- EuBO3 (space group P-1): r²SCAN incompressibility 98 GPa
- Ag2GaAl6 (space group C2/m): PBEsol incompressibility 85 GPa